Calculated properties

r2SCAN run on Au1 Pd1 Rh1 Sn1 (Pmmm) finished: E_f = -0.30 eV/atom
r2SCAN+rVV10 run on Rb3La3NpSe8 (R-3m) finished: E_f = -1.98 eV/atom
r2SCAN+rVV10 run on Ge1 S2 (I2₁2₁2₁) finished: E_f = -0.37 eV/atom; vs experimental value: Ge1 S2 (phase not stated): formation enthalpy -0.4332 eV/atom (298 K)
r2SCAN run on Bi6 Mo2 O18 Te1 (P-1), NSP calculation finished: E_f = -1.55 eV/atom
r2SCAN run on Cu1 Li1 Np1 S3 (Cmcm) finished: E_f = -1.40 eV/atom
PBEsol run on ilmenite-type LiAsO3 (R-3) finished: E_f = -1.69 eV/atom
r2SCAN run on Mo1 Pd2 Rh1 (P4mm) finished: E_f = -0.10 eV/atom
LAK run on Co2SiGe3 (Pn-3m) (remark: doubtful: it includes the strain energy of another functional's geometry) finished: E_f = 0.11 eV/atom
rev-vdW-DF2 run on Nb3 O16 Ti3 W2 (P-1) finished: E_f = -2.69 eV/atom
PBE run on helvite (Be₃Mn₄Si₃O₁₂S) finished: E_f = -2.24 eV/atom
SCAN run on ZrNiSi (P4/nmm) finished: E_f = -0.92 eV/atom
r2SCAN+rVV10 run on C₁₄H₁₃NO₄S (P-1) finished: E_f = -0.26 eV/atom
r2SCAN run on NbO(PO4) (P4/n) finished: E_f = -2.69 eV/atom
SevenNet-0 (machine-learned potential) run on Al2 Ba1 O6 Pb1 (R-3) finished: E_f = -2.31 eV/atom
r2SCAN run on Fe1 P1 Sc1 (P2₁/m) finished: E_f = -1.06 eV/atom
r2SCAN+rVV10 run on S1 Ta2 Te3 (P-6m2) finished: E_f = -0.55 eV/atom